First-principles data

DFT (r2SCAN) run on Mg2RhPd9 (P4/mmm) finished: orbital-resolved DOS at EF for Rh 4d (eV⁻¹ per Rh atom) = 1.67, orbital-resolved DOS at EF for Pd 4d (eV⁻¹ per Pd atom) = 1.06
DFT (r2SCAN) run on Mg4PdIn3 (P4/mmm) finished: orbital-resolved DOS at EF for Pd 4d (eV⁻¹ per Pd atom) = 0.15, orbital-resolved DOS at EF for In 5s (eV⁻¹ per In atom) = 0.11, orbital-resolved DOS at EF for In 5p (eV⁻¹ per In atom) = 0.45
DFT (r2SCAN) run on Sc4Nb2Ga3N3 (C2/c) finished: orbital-resolved DOS at EF for Sc 3d (eV⁻¹ per Sc atom) = 0.26, orbital-resolved DOS at EF for Nb 4d (eV⁻¹ per Nb atom) = 0.43, orbital-resolved DOS at EF for Ga 4s (eV⁻¹ per Ga atom) = 0.022, orbital-resolved DOS at EF for Ga 4p (eV⁻¹ per Ga atom) = 0.18, orbital-resolved DOS at EF for N 2p (eV⁻¹ per N atom) = 0.040
DFT (r2SCAN) run on YIrAsO (P4/nmm) finished: orbital-resolved DOS at EF for Y 4d (eV⁻¹ per Y atom) = 0.15, orbital-resolved DOS at EF for Ir 5d (eV⁻¹ per Ir atom) = 0.32, orbital-resolved DOS at EF for As 4s (eV⁻¹ per As atom) = 0.006, orbital-resolved DOS at EF for As 4p (eV⁻¹ per As atom) = 0.32, orbital-resolved DOS at EF for O 2p (eV⁻¹ per O atom) = 0.039
DFT (r2SCAN) run on V3SiC (Cmcm) finished: orbital-resolved DOS at EF for V 3d (eV⁻¹ per V atom) = 0.88, orbital-resolved DOS at EF for Si 3p (eV⁻¹ per Si atom) = 0.075, orbital-resolved DOS at EF for C 2p (eV⁻¹ per C atom) = 0.071
r2SCAN+U run on La2CuNiO6 (R-3) finished: orbital-resolved DOS at EF for La 5d (eV⁻¹ per La atom) = 0.010, orbital-resolved DOS at EF for La 4f (eV⁻¹ per La atom) = 0.003, orbital-resolved DOS at EF for Cu 3d (eV⁻¹ per Cu atom) = 0.28, orbital-resolved DOS at EF for Ni 3d (eV⁻¹ per Ni atom) = 0.29, orbital-resolved DOS at EF for O 2p (eV⁻¹ per O atom) = 0.11
DFT (r2SCAN) run on Ni2ZnAl (P4/mmm) finished: orbital-resolved DOS at EF for Ni 3d (eV⁻¹ per Ni atom) = 0.59, orbital-resolved DOS at EF for Zn 3d (eV⁻¹ per Zn atom) = 0.011, orbital-resolved DOS at EF for Al 3p (eV⁻¹ per Al atom) = 0.27
DFT (r2SCAN) run on Ta3Ni4Si4 (Immm) finished: orbital-resolved DOS at EF for Ta 5d (eV⁻¹ per Ta atom) = 1.26, orbital-resolved DOS at EF for Ni 3d (eV⁻¹ per Ni atom) = 0.76, orbital-resolved DOS at EF for Si 3p (eV⁻¹ per Si atom) = 0.18